1. VRuCoSi3 (space group R3m): N12 heat of formation -0.42 eV atom⁻¹